Q: What does r2SCAN give for Sr2YAg5S6 (C2/m, No. 12)?
A: The cell volume is 619.6 Å³ and the number of atoms in the cell is 28.

Q: What does MACE-MPA-0+D3(BJ) (machine-learned potential) give for Sr2HfTiO6 (P4/mmm, No. 123)?
A: The unit cell volume is 130.4 Å³ and the number of formula units Z is 1.

Q: What does HSE06 give for Cd4AsSe2I (C2, No. 5)?
A: The cell volume V is 501.7 Å³ and the number of formula units Z is 2.

Task: estimate the r2SCAN+rVV10 result for Sc2SnTe4 (R-3m).
Answer: conventional cell volume (hexagonal axes, Z = 3) 645.5 Å³

Q: What does PBE give for zincblende zinc sulphide?
A: The cell volume V (Z = 4) is 160.5 Å³ and the volume per atom is 20.06 Å³.

Task: estimate the r2SCAN result for Co7Ni5 (Pmm2, No. 25).
Answer: unit cell volume 127.6 Å³ and number of formula units Z 1

Task: estimate the N12 result for Cd3Hg2S4Te (Imm2).
Answer: cell volume V 538.7 Å³ and number of atoms in the cell 20

Q: What does optPBE-vdW give for La3LuAg4O4 (I4mm, No. 107)?
A: The conventional cell volume is 497.1 Å³ and the number of formula units Z is 2.

Task: estimate the PBE+D3(BJ) result for W2Sn2S3Se5 (Pm).
Answer: cell volume (12 atoms) 261.0 Å³

Q: What does PBE give for calcium fluoride (Fm-3m, No. 225)?
A: The volume of the conventional unit cell (12 atoms) is 170.5 Å³.

Q: What does rigid-ion Morse (force field) give for normal spinel magnesium aluminum oxide?
A: The cell volume (Z = 8) is 525.9 Å³ and the volume per atom is 9.391 Å³.

Task: estimate the rMS-RPBEl result for Ru2ZrN (Cmmm, No. 65).
Answer: unit cell volume (Z = 2) 111.9 Å³

Q: What does r2SCANh give for Bi4GeSe7 (P-3m1, No. 164)?
A: The unit-cell volume is 345.1 Å³ and the number of formula units Z is 1.

Task: estimate the LDA result for TaNbW2Se7Te (Cm, No. 8).
Answer: volume of the conventional unit cell 494.8 Å³ and number of formula units Z 2

Q: What does GFN1-xTB (tight binding) give for zincblende Si0.5Ge0.5?
A: The volume of the conventional unit cell (8 atoms) is 185.1 Å³.

Q: What does r2SCAN+D4 give for Ag5BrI4 (I4/mmm, No. 139)?
A: The cell volume V is 547.4 Å³ and the number of formula units Z is 2.

Q: What does r2SCAN+rVV10 give for Mg2RhH5 (I4mm, No. 107)?
A: The unit cell volume (Z = 2) is 141.9 Å³.

Task: estimate the r2SCAN+rVV10 result for ordered Ba0.5Sr0.5F2 (P4/nmm, No. 129).
Answer: unit cell volume 212.3 Å³ and number of atoms in the cell 12

Q: What does r2SCAN give for NaCa3SiS3 (Pban, No. 50)?
A: The conventional cell volume is 1477 Å³ and the number of atoms in the cell is 64.

Q: What does r2SCAN+rVV10 give for Ca3LaBi3 (R3c, No. 161)?
A: The unit cell volume (hexagonal axes) is 1367 Å³ and the number of formula units Z is 6.

Task: estimate the HSE06 result for Nb3Ta2Mo2 (R-3m, No. 166).
Answer: volume of the unit cell (hexagonal axes) 358.8 Å³ and number of atoms in the cell 21

Q: What does PBEsol give for ordered CdSe0.5Te0.5 (I-42d, No. 122)?
A: The unit cell volume (16 atoms) is 496.0 Å³.

Task: estimate the r2SCAN+U result for CaLaMgTaO6 (P21).
Answer: unit cell volume 246.6 Å³ and number of atoms in the cell 20

Task: estimate the r2SCAN result for YAl3Ge3 (P63mc).
Answer: unit cell volume 303.1 Å³ and number of atoms in the cell 14

Task: estimate the PET-OMAD-S (machine-learned potential) result for SrZrB4C4 (P4/m, No. 83).
Answer: cell volume (10 atoms) 99.71 Å³

Task: estimate the r2SCAN result for ZrMo2CN2 (Imm2, No. 44).
Answer: volume of the conventional unit cell (12 atoms) 133.1 Å³ and volume per atom 11.09 Å³

Q: What does PET-MAD-S 1.6 (machine-learned potential) give for HfTi2N3 (Immm, No. 71)?
A: The unit cell volume is 123.8 Å³, the number of atoms in the cell is 12 and the volume per atom is 10.32 Å³.

Q: What does PET-MAD-S 1.6 (machine-learned potential) give for Li2Be2AsSb (P-6m2, No. 187)?
A: The unit cell volume is 106.4 Å³ and the number of formula units Z is 1.

Task: estimate the r2SCAN result for Ti2TaN2 (P-1).
Answer: unit cell volume (40 atoms) 458.4 Å³

Task: estimate the SCAN result for manganese tetraboride (P21/c, No. 14).
Answer: unit cell volume (20 atoms) 142.6 Å³ and volume per atom 7.130 Å³

Q: What does rev-vdW-DF2 give for Tl4Ta2S11 (P-1, No. 2)?
A: The volume of the unit cell (34 atoms) is 876.2 Å³.

Q: What does r2SCAN give for NaBa4Lu3H6O6 (Im-3m, No. 229)?
A: The unit cell volume is 629.2 Å³ and the number of atoms in the cell is 40.